MgCdZn2O4 (No. 156) was studied in DFT-PBEsol, where its cell volume V equals 102.6 Å³ and its number of atoms in the cell equals 8.
SrZnC2O6 (No. 148) was studied in DFT-PBEsol, where its cell volume V (hexagonal axes) equals 345.9 Å³, its number of atoms in the cell equals 30 and its volume per atom equals 11.53 Å³.
Within PBEsol+D3(BJ), Cs2La2TeSe3 (No. 156) is found to have a cell volume V of 279.3 Å³ and a number of formula units Z of 1.
zinc tungsten oxide (No. 88) was studied in vdW-DF-cx, where its cell volume V equals 261.1 Å³ and its number of atoms in the cell equals 24.
V5Al (No. 12) was studied in BEEF-vdW, where its cell volume V equals 165.8 Å³ and its number of atoms in the cell equals 12.
LiPd6In8 (No. 221) was studied in DFT-r2SCAN, where its cell volume V (15 atoms) equals 275.7 Å³.
Rb2KCl3 (No. 164) was studied in DFT-PBEsol, where its cell volume V equals 200.7 Å³ and its number of atoms in the cell equals 6.
Mn2InTiTe5 (No. 6) was studied in r2SCAN+rVV10, where its cell volume V equals 539.6 Å³ and its number of formula units Z equals 2.